Calculated properties

Formula  Symmetry  Functional  C11 [GPa]  C12 [GPa]  C44 [GPa]
CoRh5S8  F-43m  r2SCAN meta-GGA  181  74.5  47.6